{"formula": "Nb3Bi", "sg": "Pm-3n", "xc": "DFT (r2SCAN)", "total magnetic moment [μB/formula unit]": 0.00}
{"formula": "MnFeCo3Pt3", "sg": "R-3m", "xc": "DFT (PBE)", "remark": "another spin order may be lower", "magnetic moment per formula unit [μB]": 11.80}
{"formula": "NdBi2", "sg": "Cmce", "xc": "r2SCAN+rVV10", "remark": "4f moments left out", "magnetic moment per formula unit [μB]": 0.00}
{"formula": "AgPd(SeO4)2", "sg": "P-1", "xc": "DFT (r2SCAN)", "magnetic moment per formula unit [μB]": 0.00}
{"formula": "CrMoO4", "sg": "Pnc2", "xc": "r2SCAN+U", "total magnetic moment [μB per formula unit]": 4.00}
{"formula": "Li3NiF5", "sg": "R3m", "xc": "r2SCAN+U", "net moment m per formula unit [Bohr magnetons]": 0.00}
{"formula": "Pd4Co4Si3Ge", "sg": "Pm", "xc": "DFT (PBEsol)", "remark": "another spin order may be lower", "total spin moment per formula unit [μB]": 1.71}
{"formula": "Ni2Ge", "sg": "P-62m", "xc": "DFT (r2SCAN)", "total spin moment [μB per formula unit]": 0.00}
{"formula": "Tb2GeSi", "sg": "Amm2", "xc": "DFT (r2SCAN)", "remark": "4f moments left out", "magnetic moment [μB/formula unit]": 0.00}
{"formula": "Ag2Cd2GaAsSe6", "sg": "Cm", "xc": "DFT (r2SCAN)", "magnetic moment per formula unit [μB]": 0.00}
{"formula": "Ba3ZnON2", "sg": "P4/mmm", "xc": "r2SCAN+rVV10", "magnetic moment [μB/formula unit]": 0.00}
{"formula": "Li2CaH4", "sg": "Cm", "xc": "DFT (r2SCAN)", "net moment per formula unit [μB]": 0.00}
{"formula": "LiCoF4", "sg": "I41md", "xc": "DFT (r2SCAN)", "magnetic moment [μB per formula unit]": 0.00}
{"formula": "Ca3Fe9O16", "sg": "Cm", "xc": "r2SCAN+U", "remark": "the magnetic order is undecided", "magnetic moment [μB per formula unit]": 16.00}
{"formula": "SrTi3O7", "sg": "I-4m2", "xc": "DFT (r2SCAN)", "magnetic moment per formula unit [μB]": 0.00}
{"formula": "Rb2Sn2O3", "sg": "R-3m", "xc": "vdW-DF-cx", "magnetic moment per formula unit [μB]": 0.00}
{"formula": "KNaMg2Si4O10F2", "sg": "C2", "xc": "DFT (r2SCAN)", "net moment m per formula unit [Bohr magnetons]": 0.00}
{"formula": "NdTe2", "sg": "P4/nmm", "xc": "r2SCAN+rVV10", "remark": "4f moments left out", "magnetic moment per formula unit [μB]": 0.00}
{"formula": "NiTeO3", "sg": "Pnma", "xc": "hybrid DFT (HSE06)", "total spin moment per formula unit [μB]": 0.00}
{"formula": "Sr2AlS3", "sg": "P-31m", "xc": "DFT (r2SCAN)", "net magnetisation [μB per formula unit]": 0.00}
{"formula": "SrIn2Se4", "sg": "Cccm", "xc": "DFT (r2SCAN)", "magnetic moment [μB/formula unit]": 0.00}
{"formula": "Hg2Sb3Cl", "sg": "C2/c", "xc": "vdW-DF3-opt2", "total magnetic moment [μB per formula unit]": 0.00}
{"formula": "HfAs2O7", "sg": "P21/c", "xc": "hybrid DFT (HSE06)", "total spin moment per formula unit [μB]": 0.00}
{"formula": "YInTe3", "sg": "Fddd", "xc": "DFT (r2SCAN)", "net magnetic moment [μB per formula unit]": 0.00}
{"formula": "Ti6Ru6OsAl", "sg": "R-3", "xc": "DFT (r2SCAN)", "magnetic moment [μB per formula unit]": 0.00}
{"formula": "TiVSb", "sg": "I4/mmm", "xc": "DFT (PBE)", "magnetic moment [μB per formula unit]": 0.00}
{"formula": "ZnGaAsS", "sg": "R3m", "xc": "optB86b-vdW", "net magnetic moment [μB/formula unit]": 0.00}
{"formula": "Cr3PtN", "sg": "P-4m2", "xc": "PBEsol+SOC", "total magnetic moment [μB per formula unit]": 0.00}
{"formula": "Cs2HgS2", "sg": "I4/mmm", "xc": "DFT (r2SCAN)", "net magnetisation [μB per formula unit]": 0.00}
{"formula": "NbAsS5", "sg": "P1", "xc": "r2SCAN+rVV10", "net magnetic moment [μB per formula unit]": 0.00}
{"formula": "VMnB", "sg": "Pnma", "xc": "DFT (r2SCAN)", "magnetic moment [μB per formula unit]": 1.18}
{"formula": "BaIrO3", "sg": "Cmcm", "xc": "DFT (r2SCAN)", "remark": "the magnetic order is undecided", "total magnetic moment [μB/formula unit]": 0.97}